DFT results

When hexagonal Y-Sn compound Y$_5$Sn$_3$ [P6$_3$/mcm] is calculated with DFT (r2SCAN), the shear modulus of elasticity is 48.2 GPa, the elastic modulus is 116 GPa, the Poisson's ratio ν is 0.21, the density is 5.80 g/cm³, the incompressibility K is 64.7 GPa and the universal anisotropic index is 0.09.
We ran DFT (r2SCAN) on AgSb5O13 [Cmcm] and found that its shear modulus of elasticity is 56.8 GPa, its elastic modulus is 149 GPa, its Poisson's ratio ν is 0.31, its density is 6.29 g/cm³, its incompressibility K is 133 GPa and its universal anisotropic index is 1.8.
We ran r2SCAN+rVV10 on K6SnI8 [Fm-3m] and found that its shear modulus of elasticity is 6.2 GPa, its elastic modulus is 15.9 GPa, its Poisson's ratio ν is 0.28, its density is 3.37 g/cm³, its incompressibility K is 11.9 GPa and its universal anisotropic index is 2.2.
We ran r2SCAN+rVV10 on tetragonal Ba$_3$AlTe$_4$Br [I4/mcm] and found that its shear modulus of elasticity is 20 GPa and its elastic modulus is 50 GPa.